DFT results

Mn3FeN4 (I-42m) | r2SCAN | permittivity at 633 nm (ε1) 6.4 | permittivity at 633 nm (ε2) 13
Zr5TaSi4 (P4/m) | r2SCAN | permittivity at 633 nm (ε1) 2.8 | permittivity at 633 nm (ε2) 19
ordered RuI2.5Cl0.5 (Amm2) | r²SCAN+rVV10 | permittivity at 633 nm (ε1) 8.2 | permittivity at 633 nm (ε2) 5.8
SrPt2CuAl (I-4m2) | r2SCAN | permittivity at 633 nm (ε1) -2.8 | permittivity at 633 nm (ε2) 16
Ti2AuZn (Pmmm) | r2SCAN | permittivity at 633 nm (ε1) -0.25 | permittivity at 633 nm (ε2) 15
Sr3Cu2Ga9 (Immm) | r2SCAN | permittivity at 633 nm (ε1) -4.6 | permittivity at 633 nm (ε2) 24
NiIrPt (P4/nmm) | r2SCAN | permittivity at 633 nm (ε1) -22 | permittivity at 633 nm (ε2) 26
CaAg2Au10 (Fmmm) | r2SCAN | permittivity at 633 nm (ε1) -12 | permittivity at 633 nm (ε2) 8.2
MgHf (R-3m) | r2SCAN | permittivity at 633 nm (ε1) -0.64 | permittivity at 633 nm (ε2) 25
ScPd7Sb2 (I4/mmm) | r2SCAN | permittivity at 633 nm (ε1) -2.4 | permittivity at 633 nm (ε2) 29
Mg6GaBi (Amm2) | r2SCAN | permittivity at 633 nm (ε1) -24 | permittivity at 633 nm (ε2) 27
YPt2Al2 (P4/nmm) | r2SCAN | permittivity at 633 nm (ε1) -8.8 | permittivity at 633 nm (ε2) 14